First-principles data

According to G0W0@PBEsol, the Au-Cd-Al compound Au5CdAl2 [Immm] (start: PBEsol) has an inelastic lifetime τ of 2 eV electrons from PBEsol-based G0W0 of 12.2 fs, a hot-electron inelastic scattering length at 2 eV by G0W0 starting from PBEsol of 11.9 nm, a hole lifetime at 2 eV (G0W0 on PBEsol) of 11.3 fs, an inelastic mean free path λh for holes at 2 eV from one-shot GW with a PBEsol starting point of 7.9 nm and a hot-electron inelastic scattering length at 5 eV by G0W0 starting from PBEsol of 2.9 nm.